[r2SCAN+rVV10] Cs₄OsH₆ (space group #229): plasma energy ħω_p = 1.71 eV, √⟨v_F²⟩ = 2.82 ×10⁵ m/s, λ × ρ0 = 58.5 ×10⁻¹⁶ Ω m², transport spin polarization = -10 %
[r²SCAN] MgPd₃Al₆ (space group #11): plasma energy ħω_p = 4.29 eV, √⟨v_F²⟩ = 6.52 ×10⁵ m/s, λ × ρ0 = 18.8 ×10⁻¹⁶ Ω m², minimum plasma energy ħω_p = 2.90 eV, ħω_p (max) = 5.50 eV, resistivity scaling figure of merit ρλ for the best axis = 12.5 ×10⁻¹⁶ Ω m²
[r²SCAN] LuSi (space group Cmcm): plasma energy ħω_p = 4.27 eV, √⟨v_F²⟩ = 5.76 ×10⁵ m/s, λ × ρ0 = 16.0 ×10⁻¹⁶ Ω m², minimum plasma energy ħω_p = 2.49 eV, ħω_p (max) = 6.22 eV, resistivity scaling figure of merit ρλ for the best axis = 7.47 ×10⁻¹⁶ Ω m²
[r²SCAN] Ta₂Ru₅As (space group #55): plasma energy ħω_p = 2.53 eV, √⟨v_F²⟩ = 3.28 ×10⁵ m/s, λ × ρ0 = 26.4 ×10⁻¹⁶ Ω m², minimum plasma energy ħω_p = 2.19 eV, ħω_p (max) = 2.82 eV, resistivity scaling figure of merit ρλ for the best axis = 22.1 ×10⁻¹⁶ Ω m²
[r²SCAN] YbHfIr₂ (space group #123): plasma energy ħω_p = 4.07 eV, √⟨v_F²⟩ = 3.05 ×10⁵ m/s, λ × ρ0 = 16.1 ×10⁻¹⁶ Ω m², minimum plasma energy ħω_p = 3.58 eV, ħω_p (max) = 4.91 eV, resistivity scaling figure of merit ρλ for the best axis = 11.5 ×10⁻¹⁶ Ω m²
[r²SCAN] LaFe2Al3 (space group Cmcm): plasma energy ħω_p = 1.70 eV, √⟨v_F²⟩ = 1.79 ×10⁵ m/s, λ × ρ0 = 33.7 ×10⁻¹⁶ Ω m², minimum plasma energy ħω_p = 1.57 eV, ħω_p (max) = 1.92 eV, resistivity scaling figure of merit ρλ for the best axis = 25.3 ×10⁻¹⁶ Ω m²
[r²SCAN] TiTaB₃ (space group #63): plasma energy ħω_p = 4.03 eV, √⟨v_F²⟩ = 6.51 ×10⁵ m/s, λ × ρ0 = 21.1 ×10⁻¹⁶ Ω m², minimum plasma energy ħω_p = 3.71 eV, ħω_p (max) = 4.43 eV, resistivity scaling figure of merit ρλ for the best axis = 17.8 ×10⁻¹⁶ Ω m²
[r²SCAN] Zr4InN (space group P2/m): plasma energy ħω_p = 2.24 eV, √⟨v_F²⟩ = 2.62 ×10⁵ m/s, λ × ρ0 = 27.5 ×10⁻¹⁶ Ω m², minimum plasma energy ħω_p = 1.81 eV, ħω_p (max) = 2.72 eV, resistivity scaling figure of merit ρλ for the best axis = 20.0 ×10⁻¹⁶ Ω m²
[r²SCAN] YCu₂Ga₃ (space group #12): plasma energy ħω_p = 4.54 eV, √⟨v_F²⟩ = 7.05 ×10⁵ m/s, λ × ρ0 = 18.1 ×10⁻¹⁶ Ω m², minimum plasma energy ħω_p = 3.56 eV, ħω_p (max) = 5.61 eV, resistivity scaling figure of merit ρλ for the best axis = 12.3 ×10⁻¹⁶ Ω m²
[r²SCAN] YCm5N6 (space group C2/m): plasma energy ħω_p = 1.74 eV, √⟨v_F²⟩ = 4.73 ×10⁵ m/s, λ × ρ0 = 81.6 ×10⁻¹⁶ Ω m², minimum plasma energy ħω_p = 1.73 eV, ħω_p (max) = 1.75 eV, resistivity scaling figure of merit ρλ for the best axis = 80.7 ×10⁻¹⁶ Ω m²
[r²SCAN] Sc₃Pd (space group #62): plasma energy ħω_p = 1.94 eV, √⟨v_F²⟩ = 1.62 ×10⁵ m/s, λ × ρ0 = 23.3 ×10⁻¹⁶ Ω m², minimum plasma energy ħω_p = 1.80 eV, ħω_p (max) = 2.08 eV, resistivity scaling figure of merit ρλ for the best axis = 18.9 ×10⁻¹⁶ Ω m²
[r2SCAN+rVV10] GeI₃Br₄ (space group #38): plasma energy ħω_p = 2.52 eV, √⟨v_F²⟩ = 12.2 ×10⁵ m/s, λ × ρ0 = 93.8 ×10⁻¹⁶ Ω m², minimum plasma energy ħω_p = 0.04 eV, ħω_p (max) = 4.36 eV, resistivity scaling figure of merit ρλ for the best axis = 31.4 ×10⁻¹⁶ Ω m²
[r²SCAN] WPdPt2 (space group P4/mmm): plasma energy ħω_p = 6.91 eV, √⟨v_F²⟩ = 5.88 ×10⁵ m/s, λ × ρ0 = 6.54 ×10⁻¹⁶ Ω m², minimum plasma energy ħω_p = 5.25 eV, ħω_p (max) = 7.60 eV, resistivity scaling figure of merit ρλ for the best axis = 5.48 ×10⁻¹⁶ Ω m²
[r²SCAN] Ba₂Au₃Ga (space group #25): plasma energy ħω_p = 3.77 eV, √⟨v_F²⟩ = 5.34 ×10⁵ m/s, λ × ρ0 = 20.0 ×10⁻¹⁶ Ω m², minimum plasma energy ħω_p = 3.25 eV, ħω_p (max) = 4.29 eV, resistivity scaling figure of merit ρλ for the best axis = 16.1 ×10⁻¹⁶ Ω m²
[r2SCAN+rVV10] Bi-V: plasma energy ħω_p = 10.57 eV, √⟨v_F²⟩ = 14.5 ×10⁵ m/s, λ × ρ0 = 6.44 ×10⁻¹⁶ Ω m²
[r²SCAN] Cm₂Tl₃Pb₃ (space group #47): plasma energy ħω_p = 4.57 eV, √⟨v_F²⟩ = 6.57 ×10⁵ m/s, λ × ρ0 = 17.2 ×10⁻¹⁶ Ω m², minimum plasma energy ħω_p = 4.47 eV, ħω_p (max) = 4.73 eV, resistivity scaling figure of merit ρλ for the best axis = 16.2 ×10⁻¹⁶ Ω m²
[r²SCAN] Ca₄RhZn₃ (space group #25): plasma energy ħω_p = 3.58 eV, √⟨v_F²⟩ = 4.77 ×10⁵ m/s, λ × ρ0 = 19.9 ×10⁻¹⁶ Ω m², minimum plasma energy ħω_p = 2.59 eV, ħω_p (max) = 4.44 eV, resistivity scaling figure of merit ρλ for the best axis = 14.3 ×10⁻¹⁶ Ω m²
[r²SCAN] Sc₃Mg (space group #71): plasma energy ħω_p = 2.46 eV, √⟨v_F²⟩ = 2.48 ×10⁵ m/s, λ × ρ0 = 21.5 ×10⁻¹⁶ Ω m², minimum plasma energy ħω_p = 2.10 eV, ħω_p (max) = 2.93 eV, resistivity scaling figure of merit ρλ for the best axis = 16.1 ×10⁻¹⁶ Ω m²
[r²SCAN] Y₃Sc₃CoIn₂ (space group #189): plasma energy ħω_p = 2.70 eV, √⟨v_F²⟩ = 3.29 ×10⁵ m/s, λ × ρ0 = 25.1 ×10⁻¹⁶ Ω m², minimum plasma energy ħω_p = 1.82 eV, ħω_p (max) = 3.90 eV, resistivity scaling figure of merit ρλ for the best axis = 13.5 ×10⁻¹⁶ Ω m²
[r²SCAN] Pd₃Cu₂Sn (space group #65): plasma energy ħω_p = 5.14 eV, √⟨v_F²⟩ = 6.84 ×10⁵ m/s, λ × ρ0 = 13.5 ×10⁻¹⁶ Ω m², minimum plasma energy ħω_p = 4.63 eV, ħω_p (max) = 5.69 eV, resistivity scaling figure of merit ρλ for the best axis = 10.7 ×10⁻¹⁶ Ω m²
[r²SCAN] Zr₂CuAu (space group #99): plasma energy ħω_p = 4.60 eV, √⟨v_F²⟩ = 5.27 ×10⁵ m/s, λ × ρ0 = 12.6 ×10⁻¹⁶ Ω m², minimum plasma energy ħω_p = 4.16 eV, ħω_p (max) = 4.80 eV, resistivity scaling figure of merit ρλ for the best axis = 11.5 ×10⁻¹⁶ Ω m²
[r²SCAN] Sr₁₂Cu₅In (space group #71): plasma energy ħω_p = 1.55 eV, √⟨v_F²⟩ = 2.28 ×10⁵ m/s, λ × ρ0 = 51.4 ×10⁻¹⁶ Ω m², minimum plasma energy ħω_p = 1.44 eV, ħω_p (max) = 1.69 eV, resistivity scaling figure of merit ρλ for the best axis = 48.1 ×10⁻¹⁶ Ω m²
[r²SCAN] Ni₁₃Pd₂ (space group #2): plasma energy ħω_p = 4.17 eV, √⟨v_F²⟩ = 2.57 ×10⁵ m/s, λ × ρ0 = 11.9 ×10⁻¹⁶ Ω m², minimum plasma energy ħω_p = 4.00 eV, ħω_p (max) = 4.45 eV, resistivity scaling figure of merit ρλ for the best axis = 10.4 ×10⁻¹⁶ Ω m²
[r2SCAN+rVV10] In₄As₃Se (space group #121): plasma energy ħω_p = 3.52 eV, √⟨v_F²⟩ = 7.32 ×10⁵ m/s, λ × ρ0 = 29.6 ×10⁻¹⁶ Ω m², minimum plasma energy ħω_p = 3.36 eV, ħω_p (max) = 3.60 eV, resistivity scaling figure of merit ρλ for the best axis = 28.7 ×10⁻¹⁶ Ω m²